Simulation summary

With r²SCAN with HSE06 band edges, we obtain for the NiSi/Si(111) interface, with H segregated at the interface (remark: this method failed its lab check) a Schottky barrier height for electrons of 0.56 eV and a Schottky barrier height for holes of 0.56 eV.
Calculations on fcc Al(100) deposited on cubic MgSe2(100) with r²SCAN+rVV10 with HSE06 band edges (remark: this method failed a lab check: a barrier's change between two metals on one substrate) yield a Schottky barrier height for electrons of 2.11 eV and a Schottky barrier height for holes of 0.55 eV.
Calculations on the RuZn3/4H-SiC(0001) interface with r²SCAN with HSE06 band edges (remark: this method failed its lab check) yield a Schottky barrier height for electrons of 1.86 eV and a Schottky barrier height for holes of 1.28 eV.
Calculations on the PdGe/InAlP2(110) interface with r²SCAN with HSE06 band edges (remark: this method failed a lab check: a barrier's change between two contacts on one III–V crystal; this method failed a lab check: a barrier's change between two nitrides or other such compounds on Si or Ge) yield a Schottky barrier height for electrons of 1.23 eV and a Schottky barrier height for holes of 1.00 eV.
Calculations on the Ho/AlAs(110) interface with r²SCAN with HSE06 band edges (remark: this method failed a lab check: a barrier's change between two contacts on one III–V crystal; this method failed a lab check: a barrier's change between two nitrides or other such compounds on Si or Ge; 4f levels left out) yield a Schottky barrier height for electrons of 0.805 eV and a Schottky barrier height for holes of 1.19 eV.
With r²SCAN+rVV10 with HSE06 band edges, we obtain for Fm-3m Co2FeAl(100) on P42/mnm MgH2(100) (remark: this method failed a lab check: a barrier's change between two metals on one substrate) a Schottky barrier height for electrons of 1.78 eV and a Schottky barrier height for holes of 3.10 eV.
Calculations on SnS monolayer supported on Ag(100) with r²SCAN+rVV10 with HSE06 band edges (remark: this method failed a lab check: a barrier's change between two contacts, against spectra) yield a Schottky barrier height for electrons of 0.721 eV and a Schottky barrier height for holes of 1.416 eV.
Calculations on the TaPd2/β-Ga2O3(100) interface with r²SCAN with HSE06 band edges (remark: this method failed its lab check) yield a Schottky barrier height for electrons of 0.27 eV and a Schottky barrier height for holes of 3.91 eV.
Calculations on the PtSb/AlGaAs2(001) interface with r²SCAN with HSE06 band edges (remark: this method failed its lab check) yield a Schottky barrier height for electrons of 0.92 eV and a Schottky barrier height for holes of 0.82 eV.
Calculations on Fm-3m YSb(100) on F-43m BAs(110) with r²SCAN+rVV10 with HSE06 band edges (remark: this method failed a lab check: a barrier's change between two metals on one substrate) yield a Schottky barrier height for electrons of 1.37 eV and a Schottky barrier height for holes of 0.389 eV.
Calculations on α-V2C(010) deposited on hexagonal AlN(10-10) with r²SCAN+rVV10 with HSE06 band edges (remark: this method failed a lab check: a barrier's change between two metals on one substrate) yield a Schottky barrier height for electrons of 2.06 eV and a Schottky barrier height for holes of 3.58 eV.
Calculations on WSSe monolayer (S side down) supported on In(001) with r²SCAN+rVV10 with HSE06 band edges (remark: this method failed a lab check: a barrier's change between two contacts, against spectra) yield a Schottky barrier height for electrons of 0.370 eV and a Schottky barrier height for holes of 1.56 eV.
With r²SCAN+rVV10 with HSE06 band edges, we obtain for B2 ErMg(110) deposited on cubic Gd2O3(110) (remark: this method failed a lab check: a barrier's change between two metals on one substrate; 4f levels left out) a Schottky barrier height for electrons of 0.87 eV and a Schottky barrier height for holes of 4.52 eV.
With r²SCAN with HSE06 band edges, we obtain for RhSi on AlSb(001) (remark: this method failed a lab check: a barrier's change between two contacts on one III–V crystal; this method failed a lab check: a barrier's change between two nitrides or other such compounds on Si or Ge) a Schottky barrier height for electrons of 0.94 eV and a Schottky barrier height for holes of 0.63 eV.
Calculations on Ni(001) on Nb2O5(110) (B-type pentoxide structure) with r²SCAN+rVV10 with HSE06 band edges yield a Schottky barrier height for electrons of 0.709 eV.
Calculations on the Pd/AlSb(110) interface with r²SCAN with HSE06 band edges (remark: this method failed a lab check: a barrier's change between two contacts on one III–V crystal; this method failed a lab check: a barrier's change between two nitrides or other such compounds on Si or Ge) yield a Schottky barrier height for electrons of 0.95 eV and a Schottky barrier height for holes of 0.62 eV.
Calculations on WS2 monolayer supported on Ni(100) with r²SCAN+rVV10 with HSE06 band edges (remark: this method failed a lab check: a barrier's change between two contacts, against spectra) yield a Schottky barrier height for electrons of 0.848 eV and a Schottky barrier height for holes of 1.219 eV.
Calculations on ScAl3 on 3C-SiC(001) with r²SCAN with HSE06 band edges (remark: this method failed its lab check) yield a Schottky barrier height for electrons of 0.35 eV and a Schottky barrier height for holes of 1.87 eV.
Calculations on LiTaO3(10−10) covered by Ag(111) with r²SCAN+rVV10 with HSE06 band edges yield a Schottky barrier height for electrons of 1.64 eV.
With r²SCAN with hybrid band edges, we obtain for a 4H-SiC channel with an amorphous Ba0.8Sc0.2O1.1 dielectric (remark: a learned potential made the glass; this method failed a lab check: barrier for electrons) an electron injection barrier of 0.181 eV.
Calculations on trigonal Ta2C(01-11) deposited on orthorhombic perovskite NaMgF3(001) with r²SCAN+rVV10 with HSE06 band edges (remark: this method failed a lab check: a barrier's change between two metals on one substrate) yield a Schottky barrier height for electrons of 2.87 eV and a Schottky barrier height for holes of 6.74 eV.
Calculations on 1T-PtTe2(0001) deposited on rhombohedral MoS2(0001) with r²SCAN+rVV10 with HSE06 band edges (remark: this method failed a lab check: a barrier's change between two metals on one substrate) yield a Schottky barrier height for electrons of 0.42 eV and a Schottky barrier height for holes of 0.99 eV.
With r²SCAN with HSE06 band edges, we obtain for the TiN/3C-SiC(001) interface (remark: this method failed its lab check) a Schottky barrier height for electrons of -0.04 eV and a Schottky barrier height for holes of 2.26 eV.
With r²SCAN with HSE06 band edges, we obtain for NbPt2 on GaP(110) (remark: this method failed its lab check) a Schottky barrier height for electrons of 1.26 eV and a Schottky barrier height for holes of 0.97 eV.